DFT results

Ag3MoO3F3 (No. 146); r²SCAN; field gradient Vzz (Mo) 8.94 ×10²¹ V/m²; field gradient's asymmetry (Mo) 0.00; quadrupole coupling size (Mo) 4.75 MHz; highest NQR line (Mo) 1.43 MHz; field gradient Vzz (O) 1.10 ×10²¹ V/m²; field gradient's asymmetry (O) 0.80
BaZn2GaGe (No. 107); r²SCAN; field gradient Vzz (Ge) 3.80 ×10²¹ V/m²; field gradient's asymmetry (Ge) 0.00; quadrupole coupling size (Ge) 18.0 MHz; highest NQR line (Ge) 3.01 MHz
Mg8InAl2 (No. 44); r²SCAN; field gradient Vzz (In) -3.60 ×10²¹ V/m²; field gradient's asymmetry (In) 0.06; quadrupole coupling size (In) 67.3 MHz; highest NQR line (In) 11.2 MHz; field gradient Vzz (Al) 0.80 ×10²¹ V/m²; field gradient's asymmetry (Al) 0.45